Calculated properties

According to DFT (r2SCAN), As1 Rh1 S1 [Pca2₁, orthorhombic] has a Fröhlich coupling constant αh of 0.15 and an electron Fröhlich coupling constant of 0.16. According to DFT (r2SCAN), YAlO3 [Pnma] has a Fröhlich coupling constant αh of 3.8 and an electron Fröhlich coupling constant of 3.8.